Simulation summary

According to DFT-PBEsol, ordered BaSn₀.₅Ge₀.₅O₃ (space group P2₁, no. 4) has a cell volume V of 348.3 Å³ and a number of atoms in the cell of 20.

At the DFT-r2SCAN level, Rb₂O (space group I4₁/amd, no. 141) shows a unit cell volume (Z = 4) of 338.2 Å³ and a volume per atom of 28.18 Å³.

According to DFT-PBEsol, Ga₃Al₄As₄Sb₃ (space group R3m, no. 160) has a unit-cell volume (hexagonal axes, 42 atoms) of 1063 Å³.

According to r2SCAN+rVV10, BaPdBi (space group Pnma, no. 62) has a unit cell volume of 338.3 Å³ and a number of formula units Z of 4.

At the r2SCAN+rVV10 level, ZrSn₂S₆ (space group P-31m, no. 162) shows a unit cell volume of 210.5 Å³ and a number of atoms in the cell of 9.

At the DFT-r2SCAN level, Pt₂Ni₃Pd₃Ge₄Si₄ (space group I4mm, no. 107) shows a unit cell volume (32 atoms) of 450.5 Å³.

At the DFT-PBE level, ordered LiTa₀.₅Nb₀.₅O₃ (space group R3, no. 146) shows a conventional cell volume (hexagonal axes) of 327.8 Å³ and a number of atoms in the cell of 30.

At the DFT-r2SCAN level, AsSbSeTe2 (space group Imm2) shows a cell volume (Z = 4) of 570.1 Å³.

At the DFT-r2SCAN level, MnRh₂O₅H (space group P6₃/mmc, no. 194) shows a unit cell volume (18 atoms) of 176.9 Å³ and a volume per atom of 9.830 Å³.

According to DFT-PBEsol, PbSrSc4O8 (space group P-31m) has a unit cell volume (14 atoms) of 227.7 Å³.

According to MACE-MPA-0 (machine-learned potential), L10 FePd has a cell volume V of 28.05 Å³, a number of formula units Z of 1 and a volume per atom of 14.02 Å³.

According to DFT-HSE06, Zn₁₂ScZrTi₄O₇N₁₁ (space group Pm, no. 6) has a volume of the unit cell (Z = 1) of 432.0 Å³.